Simulation summary

r²SCAN gives Na2Sr2Hg (I4/mmm) a magnetic moment per formula unit of 0.00 μB.